r2SCAN+U run on Bi2ZnFeO6 (R3) finished: field gradient Vzz (Zn) = 2.54 ×10²¹ V/m², field gradient's asymmetry (Zn) = 0.09, quadrupole coupling size (Zn) = 7.49 MHz, highest NQR line (Zn) = 2.24 MHz, field gradient Vzz (Fe) = 3.22 ×10²¹ V/m², field gradient's asymmetry (Fe) = 0.18